First-principles data

compound, symmetry, theory, result
KNaMnO2, "Cccm, orthorhombic", r2SCAN+U, quadrupole coupling size (Mn) 33.2 MHz; highest NQR line (Mn) 9.72 MHz
BaCu2As2, "P4/mmm, tetragonal", r²SCAN, quadrupole coupling size (Cu) 5.96 MHz; highest NQR line (Cu) 2.99 MHz; field gradient Vzz (As) 13.1 ×10²¹ V/m²; field gradient's asymmetry (As) 0.00; quadrupole coupling size (As) 98.6 MHz; highest NQR line (As) 49.3 MHz